[hybrid DFT (HSE06)] Ni6Rh3TaV2 (space group C2/m), (100) plane strained biaxially by +1.5%: calculated bandgap = 0.00 eV